formula; symmetry; functional; result
Al4 As3 In1 Sb2; No. 44; DFT-PBEsol; "unit-cell volume (20 atoms) 528.0 Å³; volume per atom 26.40 Å³"
B1 Co2; No. 139; r²SCAN+rVV10; "unit-cell volume 55.62 Å³; number of atoms in the cell 6"
Ge2 Ni4 Si2 Ti3; No. 71; DFT (r2SCAN); "unit-cell volume 290.4 Å³; number of formula units Z 2"
Pb2 Se3 Te1 Zn2; No. 160; DFT-PBEsol; "unit-cell volume (hexagonal axes) 734.4 Å³; number of formula units Z 3"